[r²SCAN] PbLi2SiO4 [No. 121]: largest coupling of a longitudinal thickness vibration = 9.3 %, largest longitudinal piezoelectric stress coefficient = 2.09 C/m², hydrostatic piezoelectric coefficient = 0.0 pC/N, largest coupling of a shear thickness vibration = 83.8 %
[r²SCAN] ordered Na0.5Li0.5TaO2 [No. 160]: largest coupling of a longitudinal thickness vibration = 2.3 %, largest longitudinal piezoelectric strain coefficient = 8.7 pC/N, largest longitudinal piezoelectric stress coefficient = 0.89 C/m², largest transverse coefficient e31,f of a clamped film = 1.11 C/m², largest longitudinal piezoelectric voltage coefficient = 74.2 mV m/N, largest harvesting figure e31,f²/ε = 9.7 GPa
[r²SCAN] CaNbO3(OH) [Pc]: largest coupling of a longitudinal thickness vibration = 18.8 %, largest longitudinal piezoelectric strain coefficient = 28.6 pC/N, largest longitudinal piezoelectric stress coefficient = 3.84 C/m², largest transverse coefficient e31,f of a clamped film = 3.25 C/m², largest longitudinal piezoelectric voltage coefficient = 99.4 mV m/N, largest harvesting figure e31,f²/ε = 29.0 GPa
[r²SCAN] BiCaO2Br [No. 107]: largest coupling of a longitudinal thickness vibration = 4.1 %, largest longitudinal piezoelectric strain coefficient = 10.5 pC/N, largest longitudinal piezoelectric stress coefficient = 0.40 C/m², largest longitudinal piezoelectric voltage coefficient = 127.3 mV m/N, hydrostatic piezoelectric coefficient = 5.6 pC/N, largest piezoelectric shear coefficient = 9.9 pC/N
[r2SCAN+rVV10] wurtzite MgS [No. 186]: largest coupling of a longitudinal thickness vibration = 7.6 %, largest longitudinal piezoelectric strain coefficient = 13.7 pC/N, largest longitudinal piezoelectric stress coefficient = 0.65 C/m², largest transverse coefficient e31,f of a clamped film = 0.60 C/m², largest longitudinal piezoelectric voltage coefficient = 192.5 mV m/N, largest harvesting figure e31,f²/ε = 5.7 GPa
[r²SCAN] Li2GeO3 [No. 9]: largest coupling of a longitudinal thickness vibration = 15.6 %, largest longitudinal piezoelectric strain coefficient = 16.6 pC/N, largest longitudinal piezoelectric stress coefficient = 1.37 C/m², largest transverse coefficient e31,f of a clamped film = 0.90 C/m², largest longitudinal piezoelectric voltage coefficient = 163.0 mV m/N, largest harvesting figure e31,f²/ε = 8.9 GPa
[r²SCAN] Li5Nb5W3O24 [R3]: largest coupling of a longitudinal thickness vibration = 42.9 %, largest longitudinal piezoelectric strain coefficient = 82.1 pC/N, largest longitudinal piezoelectric stress coefficient = 6.20 C/m², largest transverse coefficient e31,f of a clamped film = 7.03 C/m², largest longitudinal piezoelectric voltage coefficient = 87.0 mV m/N, largest harvesting figure e31,f²/ε = 77.1 GPa
[r²SCAN] V2O5 [No. 9]: largest coupling of a longitudinal thickness vibration = 14.9 %, largest longitudinal piezoelectric strain coefficient = 33.9 pC/N, largest longitudinal piezoelectric stress coefficient = 0.82 C/m², largest transverse coefficient e31,f of a clamped film = 0.63 C/m², largest longitudinal piezoelectric voltage coefficient = 201.5 mV m/N, largest harvesting figure e31,f²/ε = 2.4 GPa
[r²SCAN] Sc3CuSiS7 [No. 173]: largest coupling of a longitudinal thickness vibration = 7.2 %, largest longitudinal piezoelectric strain coefficient = 16.0 pC/N, largest longitudinal piezoelectric stress coefficient = 1.13 C/m², largest transverse coefficient e31,f of a clamped film = 0.88 C/m², largest longitudinal piezoelectric voltage coefficient = 88.0 mV m/N, largest harvesting figure e31,f²/ε = 4.0 GPa
[r²SCAN] LiH2PO4 [No. 9]: largest coupling of a longitudinal thickness vibration = 1.9 %, largest longitudinal piezoelectric strain coefficient = 6.0 pC/N, largest longitudinal piezoelectric stress coefficient = 0.21 C/m², largest transverse coefficient e31,f of a clamped film = 0.31 C/m², largest longitudinal piezoelectric voltage coefficient = 136.0 mV m/N, largest harvesting figure e31,f²/ε = 2.2 GPa
[r²SCAN] CoMgNaH6 [No. 216]: largest coupling of a longitudinal thickness vibration = 0.0 %, largest longitudinal piezoelectric strain coefficient = 0.6 pC/N, largest longitudinal piezoelectric stress coefficient = 0.04 C/m², largest transverse coefficient e31,f of a clamped film = 0.04 C/m², largest longitudinal piezoelectric voltage coefficient = 7.0 mV m/N, largest harvesting figure e31,f²/ε = 0.0 GPa
[r²SCAN] Nb2BiAcO8 [No. 5]: largest coupling of a longitudinal thickness vibration = 29.4 %, largest longitudinal piezoelectric stress coefficient = 4.56 C/m², hydrostatic piezoelectric coefficient = 12.3 pC/N, least principal strain coefficient in a field along the polar axis = -25.8 pC/N, largest coupling of a shear thickness vibration = 86.0 %
[r²SCAN] TaO5P [No. 40]: largest coupling of a longitudinal thickness vibration = 41.7 %, largest longitudinal piezoelectric strain coefficient = 26.5 pC/N, largest longitudinal piezoelectric stress coefficient = 4.47 C/m², largest transverse coefficient e31,f of a clamped film = 2.31 C/m², largest longitudinal piezoelectric voltage coefficient = 103.1 mV m/N, largest harvesting figure e31,f²/ε = 22.9 GPa
[r2SCAN+rVV10] SnNaBr3 [No. 161]: largest coupling of a longitudinal thickness vibration = 42.9 %, largest longitudinal piezoelectric stress coefficient = 1.58 C/m², largest transverse coefficient e31,f of a clamped film = 1.21 C/m², largest harvesting figure e31,f²/ε = 4.5 GPa, hydrostatic piezoelectric coefficient = 91.0 pC/N, least principal strain coefficient in a field along the polar axis = 17.4 pC/N
[r2SCAN+rVV10] Zn2(NH2)F3 [C2]: largest coupling of a longitudinal thickness vibration = 15.4 %, largest longitudinal piezoelectric strain coefficient = 14.6 pC/N, largest longitudinal piezoelectric stress coefficient = 1.06 C/m², largest transverse coefficient e31,f of a clamped film = 1.24 C/m², largest longitudinal piezoelectric voltage coefficient = 172.6 mV m/N, largest harvesting figure e31,f²/ε = 14.8 GPa